DFT results

[PBE0] m-ZrO2, (F_i–Ti_Zr) defect complex (remark: the host may rearrange around Ti_Zr–F_i(0); Ti_Zr–F_i can rearrange into a lower defect; the host may rearrange around F_i(0); F_i can rearrange into a lower defect): binding energy of the complex for Ti_Zr[0] + F_i[0] -> (Ti_Zr–F_i)[0] (positive = bound) = 0.22 eV
[PBE0] InGaZnO4 in P2/m, (Va_Ga–N_O) defect complex, alloy in an ordered configuration (remark: the host may rearrange around N_O–v_Ga(+4); N_O–v_Ga(+4) may not be converged; N_O(+4) may not be converged; the host may rearrange around v_Ga(0); v_Ga can rearrange into a lower defect): binding energy of the complex for N_O[+4] + Va_Ga[0] -> (N_O–Va_Ga)[+4] (positive = bound) = 5.72 eV
[r2SCAN meta-GGA] wurtzite GaN in P63mc, Mg on Ga's site next to Mg on Ga's site: binding energy of the complex for Mg_Ga[-1] + Mg_Ga[-1] -> (Mg_Ga–Mg_Ga)[-2] (positive = bound) = -0.50 eV